Simulation summary

According to DFT (r2SCAN), BaMg2Si2O7 (C2/c) (at 300 K) has an intragrain lattice thermal conductivity along a for a grain size of 100 nm of 1.1 W/(m·K), an intragrain lattice thermal conductivity along b for a grain size of 100 nm of 1.7 W/(m·K) and a κ_L along c in a single 100 nm grain of 1.5 W/(m·K).

In the lab, PbTiO3 (P4mm) shows a highest zone-centre phonon of 794 cm⁻¹ (tetragonal, single crystal, A1(LO3) mode, Raman). At the DFT (r2SCAN) level, macedonite (lead(II) titanate) (remark: without LO-TO splitting) shows a highest-frequency Γ mode without LO–TO splitting of 741 1/cm.

According to r2SCAN+rVV10, the MgRh₂O₄(110)/BeSe(110) interface has an ideal work of separation (W_sep) of 1.98 J/m^2, a closest atomic contact across the interface of 1.49 Å and an interfacial dipole energy of -0.72 eV.

According to r2SCAN with HSE06 band edges, a Br substitutional on Te in ruthenium ditelluride (Pa3̄) has a (+/0) charge transition level above the VBM of 0.73 eV and a (+/0) charge transition level below the CBM of 0.01 eV.

At the DFT (r2SCAN) level, NbPdGa (I4mm) shows a niobium electric field gradient (V_zz) of 3.35 ×10²¹ V/m², an asymmetry parameter of the electric field gradient at Nb of 0.00, a Nb quadrupolar coupling magnitude of 25.9 MHz, a highest Nb NQR frequency of 4.31 MHz, a palladium electric field gradient (V_zz) of -0.46 ×10²¹ V/m² and an asymmetry parameter of the electric field gradient at Pd of 0.00.

At the DFT (r2SCAN) level, a (100) slab of MgPd₂In₃ (Cmcm) shows a surface energy σ of 1.04 J/m^2.

According to r2SCAN+rVV10, LiSbBr₆ (C2/m) has an effective mass of electrons of 0.39 m_0.

At the DFT (PBEsol) level, Lu₄SnC₂Sb (P6̄m2) shows an enthalpy of formation of -0.70 eV per atom.